| Compound | Space group | Theory | Mean interband ε″ (800–2500 nm) |
|---|---|---|---|
| hexagonal CaGdNi2P2 (calcium gadolinium nickel phosphide) | P63/mmc, No. 194 | r²SCAN | 21 |